DFT results

With PBEsol on HSE06 bands + spin-orbit coupling, we obtain for ordered Ga0.5Al0.5N (space group P4/mmm, #123) ((100) in-plane biaxial strain of +2%) a μ_n (directional avg., T = 300 K) of 865.3 cm2/V·s, an electron mobility at 300 K averaged over directions in the strained plane of 892.6 cm2/V·s and an out-of-plane electron mobility at 300 K under in-plane strain of 810.7 cm2/V·s. Experimentally, Ga0.5Al0.5N (alloy, P63mc) has an electron mobility of 74 cm²/(V s) (film, 4.4e+18 carriers per cm³, n-type, Si-In co-doped).
With PBEsol on HSE06 bands + spin-orbit coupling, we obtain for AgAlS2 (space group R-3m) (+2% biaxial strain in the (0001) plane) a μ_n (directional avg., T = 300 K) of 234.2 cm2/V·s, an electron mobility at 300 K averaged over directions in the strained plane of 231.6 cm2/V·s, an out-of-plane electron mobility at 300 K under in-plane strain of 239.6 cm2/V·s, a Tr(μ_h)/3 at T = 300 K of 37.46 cm2/V·s, a mean μ_p within the strained plane at T = 300 K of 42.34 cm2/V·s and an out-of-plane hole mobility at 300 K (normal to the strain plane) of 27.71 cm2/V·s.
With PBEsol on HSE06 bands + spin-orbit coupling, we obtain for rutile SnO2 (+2.4% axial strain in the [001] direction) a μ_n (directional avg., T = 300 K) of 405.6 cm2/V·s, a longitudinal electron mobility (parallel to stress, 300 K) of 514.2 cm2/V·s and a μ_n (⊥ stress, avg., 300 K) of 351.2 cm2/V·s. Measurements on unstrained SnO2 (cassiterite, P42/mnm) find an electron mobility of 255 cm²/(V s) (lattice mobility).
With PBEsol on HSE06 bands + spin-orbit coupling, we obtain for CdInPS (space group R3m, #160) (+1.2% axial strain in the [0001] direction) a μ_n (directional avg., T = 300 K) of 1188 cm2/V·s, a longitudinal electron mobility (parallel to stress, 300 K) of 1185 cm2/V·s, a μ_n (⊥ stress, avg., 300 K) of 1189 cm2/V·s, a Tr(μ_h)/3 at T = 300 K of 97.07 cm2/V·s, a μ_h along the stress axis at 300 K of 26.16 cm2/V·s and an average hole mobility perpendicular to the stress at 300 K of 132.5 cm2/V·s.